DFT results

PET-OMAD-S (machine-learned potential) gives tetragonal SrBr2 (strontium dibromide) [No. 136] a volume of the conventional unit cell of 228.0 Å³ and a number of atoms in the cell of 6.

r2SCAN+rVV10 gives tetragonal Al2AsP [No. 122] a unit cell volume of 344.6 Å³ and a number of formula units Z of 4.

optB88-vdW gives hexagonal trisodium antimonide a volume of the conventional unit cell (8 atoms) of 232.1 Å³ and a volume per atom of 29.01 Å³.

PET-OMAD-S (machine-learned potential) predicts that cubic In4P3Te [No. 221] has a unit cell volume (8 atoms) of 181.2 Å³ and a volume per atom of 22.65 Å³.

RPBE gives PbCdSeTe [R3m] a volume of the unit cell (hexagonal axes, Z = 3) of 370.0 Å³.

HSE gives tetragonal Be4KP3 [No. 123] a unit cell volume (8 atoms) of 125.4 Å³.

r²SCAN predicts that RuGa2 [Fddd] has a conventional cell volume (24 atoms) of 337.0 Å³.

r²SCAN predicts that orthorhombic FeCaB4 [No. 55] has a unit cell volume (Z = 4) of 225.8 Å³.

rVV10 predicts that pyrochlore Ta2Sn2O7 has a volume of the unit cell (Z = 8) of 1246 Å³ and a volume per atom of 14.16 Å³.

r2SCAN+rVV10 gives BiScB2S6 [R-3] a unit cell volume (hexagonal axes) of 623.4 Å³, a number of atoms in the cell of 30 and a volume per atom of 20.78 Å³.

PET-OMAD-S (machine-learned potential) gives trigonal WSi3C4 [No. 156] a unit cell volume of 87.45 Å³ and a number of formula units Z of 1.

PET-OMat-S+D3(BJ) (machine-learned potential) gives orthorhombic AlB3P4 [No. 44] a unit cell volume (16 atoms) of 280.5 Å³.